DFT results

| Crystal | Space group | Theory | Result |
|---|---|---|---|
| La8As4PSe3 | R-3m | r2SCAN+rVV10 | elastic constant (C11) 130 GPa; elastic constant (C12) 39.4 GPa; elastic constant (C13) 55.2 GPa; elastic constant (C33) 112 GPa; elastic constant (C44) 61.2 GPa; elastic constant (C14) -22.7 GPa |
| Zr2PdCu | Amm2 | DFT-r2SCAN | elastic constant (C44) 2.0 GPa; elastic constant (C55) 69.4 GPa; elastic constant (C66) 69.0 GPa |
| TaFeB2 | Pnma | DFT-r2SCAN | elastic constant (C44) 225 GPa; elastic constant (C55) 163 GPa; elastic constant (C66) 227 GPa |
| SrPtSi3 | I4mm | DFT-r2SCAN | elastic constant (C11) 170 GPa; elastic constant (C12) 64.4 GPa; elastic constant (C13) 75.1 GPa; elastic constant (C33) 189 GPa; elastic constant (C44) 68.6 GPa; elastic constant (C66) 51.3 GPa |
| Y3SiSe2 | Immm | DFT-r2SCAN | elastic constant (C44) 38.9 GPa; elastic constant (C55) 74.4 GPa; elastic constant (C66) 39.8 GPa |
| La4Ni3O8 | I4/mmm | r2SCAN+U | elastic constant (C11) 270 GPa; elastic constant (C12) 137 GPa; elastic constant (C13) 64.5 GPa; elastic constant (C33) 228 GPa; elastic constant (C44) 32.8 GPa; elastic constant (C66) 109 GPa |
| selenium monosulfide (SeS) | P1 | r2SCAN+rVV10 | elastic constant (C24) -4.9 GPa; elastic constant (C25) -0.2 GPa; elastic constant (C26) 0.0 GPa; elastic constant (C34) -1.3 GPa; elastic constant (C35) 0.6 GPa; elastic constant (C36) -0.2 GPa |
| YPd2Zn2 | P21/m | DFT-r2SCAN | elastic constant (C46) 17.5 GPa |
| ordered Mg0.25Hg0.5Cd0.25S | I-42m | r2SCAN+rVV10 | elastic constant (C11) 73.7 GPa; elastic constant (C12) 56.8 GPa; elastic constant (C13) 55.9 GPa; elastic constant (C33) 70.5 GPa; elastic constant (C44) 22.5 GPa; elastic constant (C66) 24.0 GPa |
| Y4PtBi | P21/m | DFT-r2SCAN | elastic constant (C46) -5.3 GPa |
| VFe4Ir | C2/m | DFT-r2SCAN | elastic constant (C46) 2.6 GPa |
| Ba2CuAs2 | C2/m | r2SCAN+rVV10 | elastic constant (C11) 86.9 GPa; elastic constant (C12) 24.6 GPa; elastic constant (C13) 34.2 GPa; elastic constant (C22) 104 GPa; elastic constant (C23) 26.2 GPa; elastic constant (C33) 87.7 GPa |
| Sr4AlSn3 | Pmm2 | DFT-r2SCAN | elastic constant (C44) 18.8 GPa; elastic constant (C55) 24.3 GPa; elastic constant (C66) 33.4 GPa |
| ordered Ge0.1875Si0.8125 | P1 | DFT-r2SCAN | elastic constant (C45) -8.0 GPa; elastic constant (C46) 7.1 GPa; elastic constant (C56) -3.3 GPa |
| Sr3Ca2Ag4 | C2/m | DFT-r2SCAN | elastic constant (C46) -1.3 GPa |
| Mg4GaBi2 | P1 | DFT-r2SCAN | elastic constant (C11) 67.9 GPa; elastic constant (C12) 26.3 GPa; elastic constant (C13) 30.2 GPa; elastic constant (C22) 61.4 GPa; elastic constant (C23) 25.6 GPa; elastic constant (C33) 38.2 GPa |
| CuMg2IrO6 | P1 | DFT-r2SCAN | elastic constant (C45) 1.9 GPa; elastic constant (C46) -7.9 GPa; elastic constant (C56) -4.3 GPa |
| La6Sb3AsSe2 | C2/m | r2SCAN+rVV10 | elastic constant (C11) 148 GPa; elastic constant (C12) 22.1 GPa; elastic constant (C13) 24.4 GPa; elastic constant (C22) 112 GPa; elastic constant (C23) 62.2 GPa; elastic constant (C33) 108 GPa |
| CrTiSbO6 | P42nm | r2SCAN+U and HSE06 | elastic constant (C11) 286 GPa; elastic constant (C12) 191 GPa; elastic constant (C13) 155 GPa; elastic constant (C33) 467 GPa; elastic constant (C44) 120 GPa; elastic constant (C66) 228 GPa |
| Y4Si7 | C2/m | DFT-r2SCAN | elastic constant (C44) 45.9 GPa; elastic constant (C55) 42.9 GPa; elastic constant (C66) 55.8 GPa; elastic constant (C15) 8.4 GPa; elastic constant (C25) 6.2 GPa; elastic constant (C35) 8.7 GPa |
| ordered Sr0.5Ca0.5AgZn | P-3m1 | DFT-r2SCAN | elastic constant (C11) 83.1 GPa; elastic constant (C12) 46.8 GPa; elastic constant (C13) 31.1 GPa; elastic constant (C33) 47.2 GPa; elastic constant (C44) 15.4 GPa; elastic constant (C14) 0.2 GPa |
| C22H46N6S2 | P-1 | r2SCAN+rVV10 | elastic constant (C44) 7.9 GPa; elastic constant (C55) 4.9 GPa; elastic constant (C66) 8.7 GPa; elastic constant (C14) -2.9 GPa; elastic constant (C15) -4.5 GPa; elastic constant (C16) 9.3 GPa |
| PtAu5Zn6 | Immm | DFT-r2SCAN | elastic constant (C44) 55.4 GPa; elastic constant (C55) 1.5 GPa; elastic constant (C66) 53.5 GPa |
| SrRh4Zn8 | I4/mmm | DFT-r2SCAN | elastic constant (C11) 211 GPa; elastic constant (C12) 48.4 GPa; elastic constant (C13) 78.2 GPa; elastic constant (C33) 224 GPa; elastic constant (C44) 50.1 GPa; elastic constant (C66) 22.5 GPa |
| CaAgSbTe3 | P21/m | r2SCAN+rVV10 | elastic constant (C46) 0.3 GPa |
| ordered Ba1.5Sr0.5NF | Cm | DFT-r2SCAN | elastic constant (C44) 29.8 GPa; elastic constant (C55) 16.5 GPa; elastic constant (C66) 23.9 GPa; elastic constant (C15) 1.4 GPa; elastic constant (C25) -1.6 GPa; elastic constant (C35) -6.7 GPa |
| LuFe2O4 | Pm | r2SCAN+U and HSE06 | elastic constant (C11) 206 GPa; elastic constant (C12) 117 GPa; elastic constant (C13) 95.7 GPa; elastic constant (C22) 270 GPa; elastic constant (C23) 172 GPa; elastic constant (C33) 311 GPa |
| CuScSnS3 | P21/m | DFT-r2SCAN | elastic constant (C11) 100 GPa; elastic constant (C12) 18.8 GPa; elastic constant (C13) 30.4 GPa; elastic constant (C22) 109 GPa; elastic constant (C23) 28.2 GPa; elastic constant (C33) 83.8 GPa |
| CrTi6S12 | C2/m | DFT-r2SCAN | elastic constant (C44) 58.9 GPa; elastic constant (C55) 41.4 GPa; elastic constant (C66) 34.2 GPa; elastic constant (C15) -11.5 GPa; elastic constant (C25) -2.6 GPa; elastic constant (C35) -27.5 GPa |
| swedenborgite NaBe4SbO7 | - | DFT-r2SCAN | elastic constant (C11) 377 GPa; elastic constant (C12) 117 GPa; elastic constant (C13) 102 GPa; elastic constant (C33) 392 GPa; elastic constant (C44) 115 GPa |
| SrSc4Si5O17 | P21/m | DFT-r2SCAN | elastic constant (C46) 19.5 GPa |
| ordered SiSe1.5S0.5 | Cm | r2SCAN+rVV10 | elastic constant (C44) 1.0 GPa; elastic constant (C55) 2.5 GPa; elastic constant (C66) 5.9 GPa; elastic constant (C15) -3.5 GPa; elastic constant (C25) 2.4 GPa; elastic constant (C35) 2.9 GPa |